Calculated properties

Within r2SCAN meta-GGA, a divanadium carbide contact on 6H-SiC (0001) is found to have an interface energy per unit area of 2.66 J/m2. Within r2SCAN meta-GGA, a vanadium digermanide contact on O-terminated diamond (111) is found to have an interface energy per unit area of -2.45 J/m2. Within r2SCAN meta-GGA, a Pt3Te4 contact on aluminum nitride (0001) is found to have an interface energy per unit area of 1.86 J/m2. a gadolinium contact on zinc telluride (001) was studied in r2SCAN meta-GGA, where its interface energy per unit area equals -2.41 J/m2.